Computed values

Hg3O2Cl2 (space group P21/c, monoclinic) by r2SCAN shifted to the HSE06 gap => calculated blueshift of the absorption onset from the bandgap 0.49 eV, optical absorption edge at 10 μm⁻¹ (direct transitions only) 2.88 eV, linear absorption coefficient (direct transitions, 589 nm) 2.4 per μm, ideal solar cell efficiency η (thickness L = 0.5 μm, direct absorption) 21.1 %